First-principles data

InGaF6 (R-3) by LDA (remark: doubtful) → orientationally averaged effective hole mass (harmonic average) 3.243 m₀